formula	symmetry	method	unit cell volume (Z = 4) [Å³]	volume per atom [Å³]
Mg3ScN3	Ima2	r2SCAN meta-GGA	355.9	12.71